Computed values

With r²SCAN+rVV10, we obtain for CaAl2O4 (P21/m) a wavenumber of the softest optical phonon of 162 cm^-1, a highest zone-centre phonon wavenumber with the longitudinal-optical (LO) correction of 848 cm^-1, a total hyperbolic bandwidth of 313 cm^-1 and an ω_min of the polar optical modes of 162 cm^-1.